Computed values

## AuAl [Pnma]
r²SCAN+SOC results
cell volume V: 137.1 Å³
number of formula units Z: 4

## Mn3Co4Ge6 [Cmm2]
r2SCAN results
cell volume V (Z = 2): 344.8 Å³

## inverse spinel MgFe2O4 [Imma, orthorhombic]
r²SCAN+U results
cell volume V: 294.0 Å³
number of formula units Z: 4

## As4 Li4 Mn4 Ni1 [Cm, monoclinic]
r2SCAN results
cell volume V: 429.3 Å³
number of atoms in the cell: 26